hybrid DFT (HSE06) gives SrYAgS3 in C2/m a calculated electronic band gap of 1.78 eV.
HISS gives SrNiZnAl2 in I4mm, tetragonal a calculated electronic band gap of 0.00 eV.
hybrid DFT (HSE06) predicts that Fr4Au4Se3S in Imm2 has a calculated electronic band gap of 2.48 eV.
r²SCAN+U predicts that CoMnRuO6 in P42nm, tetragonal has a calculated electronic band gap of 0.00 eV.